First-principles data

Within PBEsol, monoclinic MnFe5 [P2/m, monoclinic] is found to have a cell volume V (Z = 1) of 64.66 Å³ and a volume per atom of 10.78 Å³.

Within PET-OMat-S (machine-learned potential), L10 NiFe [P4/mmm] is found to have a unit cell volume (Z = 1) of 22.39 Å³.